Nb3VWC5 (space group R3m) by PET-OMat-S (machine-learned potential) → unit cell volume (hexagonal axes) 323.3 Å³, number of atoms in the cell 30
KAuC2 (space group P4/mmm) by BEEF-vdW → conventional cell volume 99.76 Å³, number of atoms in the cell 4